Computed values

r2SCAN predicts that Pd3AuSb6Te2 in R-3 has an E_hull of 46 meV/atom, a cohesive energy of 3.21 eV/atom, a N(EF) of 0.46 per eV per atom, an unrenormalized Sommerfeld coefficient γ0 of 13.1 mJ/(mol K²), a density of 8.65 g/cm³ and a ΔEf with SOC of -0.254 eV/atom.

r2SCAN predicts that Sr2Pt4Zn3Si in P-4m2 has an E_hull of 53 meV/atom, a cohesive energy of 4.34 eV/atom, a N(EF) of 0.44 per eV per atom, an unrenormalized Sommerfeld coefficient γ0 of 10.4 mJ/(mol K²), a density of 10.22 g/cm³ and a ΔEf with SOC of -0.771 eV/atom.

r2SCAN+rVV10 predicts that amorphous AsSbSe (atomic ratio As:Sb:Se = 18:22:60) (remark: a learned potential made the glass) has a phonon entropy at room temperature of 5.27 k_B per atom and a zero-point energy of 23.4 meV/atom.

r2SCAN predicts that MnNiZn2 in I4/mmm has an E_hull of 11 meV/atom, a cohesive energy of 2.90 eV/atom, a N(EF) of 0.45 per eV per atom, an unrenormalized Sommerfeld coefficient γ0 of 4.24 mJ/(mol K²) and a density of 7.96 g/cm³.

PBEsol+DMFT predicts that Ti2TaWN2 in P4mm has a Sommerfeld coefficient γ of 15.378 mJ/(mol K²).

PET-MAD, by thermodynamic integration predicts that CaAgIn4 in Cmcm has a melting point predicted by a universal machine-learning interatomic potential of 591 K, a heat of fusion by a universal potential of 49.8 kJ/mol and a ΔV/V on melting (uMLIP) of 3.1 %.

r2SCAN, harmonic, at constant volume gives Ta16C8SbAs7 in P-6m2 a harmonic heat capacity at 298 K by r2SCAN of 675 J/(mol K).

PBEsol+DMFT gives TiNiCo2 in P4/mmm (pressurized to 7.5 GPa) a Sommerfeld coefficient γ of 17.580 mJ/(mol K²).